Compound & Symmetry & Theory & Remark & Result \\
\hline
NaInAsH & P6$_3$mc, no. 186 & r2SCAN & - & unit cell volume (Z = 2) 170.2 Å³; volume per atom 21.27 Å³ \\
HfIrCoIn & Imm2, no. 44 & r2SCAN & - & unit cell volume (8 atoms) 130.3 Å³ \\
Fe$_8$Co$_3$Ni & C2/m, no. 12 & SevenNet-l3i5 (machine-learned potential) & - & unit cell volume 279.1 Å³; number of atoms in the cell 24 \\
Co$_2$SnSe$_4$ & Pmn2$_1$, no. 31 & r2SCAN & - & unit cell volume 350.7 Å³; number of atoms in the cell 14; volume per atom 25.05 Å³ \\
RaCu$_2$Cl$_6$ & Immm, no. 71 & HSEsol & doubtful: it relaxed to a cell whose proportions differ from the given one's by over 8% & unit cell volume 439.8 Å³; number of atoms in the cell 18 \\
SnMoO5 & Pmn21 & PET-OMat-S (machine-learned potential) & - & unit cell volume (14 atoms) 202.2 Å³ \\
Cd$_2$Al$_2$Se$_3$Te$_2$ & P-3m1, no. 164 & PET-OMAD-S+D3(BJ) (machine-learned potential) & - & unit cell volume (Z = 1) 229.8 Å³; volume per atom 25.53 Å³ \\
zinc diarsenide (ZnAs$_2$) & P4$_3$2$_1$2, no. 96 & r2SCAN & - & unit cell volume 559.4 Å³; number of atoms in the cell 24 \\
TlGaPBi & Cc, no. 9 & PBEsol & - & unit cell volume (16 atoms) 460.0 Å³ \\
zinc aluminum telluride (ZnAl$_2$Te$_4$) & Pmn2$_1$, no. 31 & r2SCAN & - & unit cell volume (Z = 2) 436.4 Å³ \\
Sr$_4$SiGeO$_8$ & F222, no. 22 & BLYP+D3(BJ) & - & unit cell volume 884.4 Å³; number of atoms in the cell 56 \\
ZrTa$_3$Si$_4$ & Pmm2, no. 25 & PET-OMat-S (machine-learned potential) & - & unit cell volume (8 atoms) 133.5 Å³ \\
RhAsS & P213 & r2SCAN+rVV10 & - & unit cell volume 194.2 Å³; number of formula units Z 4 \\
Sn$_2$GePb$_5$ & Imm2, no. 44 & r2SCAN & - & unit cell volume (32 atoms) 1210 Å³ \\
Ba5Bi2OS & P4/mmm & HSE06 & - & unit cell volume (9 atoms) 336.0 Å³ \\
Pb$_3$Si$_4$C$_2$Ge$_5$ & R3m, no. 160 & LDA & - & unit cell volume (hexagonal axes, 42 atoms) 909.0 Å³; volume per atom 21.64 Å³ \\
Li$_4$CrO$_5$ & C2/c, no. 15 & r2SCAN & - & unit cell volume 376.0 Å³; number of atoms in the cell 40; volume per atom 9.400 Å³ \\
Ba$_3$Fe$_2$Ge$_4$O$_{14}$ & C2, no. 5 & PBE+U & - & unit cell volume (46 atoms) 682.6 Å³ \\
gallium monophosphide (GaP) & R-3m, no. 166 & PET-OMat-S (machine-learned potential) & - & unit cell volume (hexagonal axes) 252.9 Å³; number of atoms in the cell 12; volume per atom 21.07 Å³ \\
BaCuAgO$_2$ & C2/c, no. 15 & r2SCAN & - & unit cell volume (Z = 4) 349.5 Å³; volume per atom 17.48 Å³ \\
BAl$_2$N$_3$ & Cmc2$_1$, no. 36 & r2SCAN-L & - & unit cell volume (24 atoms) 209.6 Å³; volume per atom 8.732 Å³ \\
Nb$_3$Fe$_2$Au & P4/mmm, no. 123 & PET-OMat-S (machine-learned potential) & - & unit cell volume 93.23 Å³; number of atoms in the cell 6 \\
InGaAlAs$_3$ & Imm2, no. 44 & PET-OMAD-S (machine-learned potential) & - & unit cell volume (12 atoms) 294.4 Å³ \\
CaTh3As4 & Pm-3m & r2SCAN & - & unit cell volume (8 atoms) 216.9 Å³ \\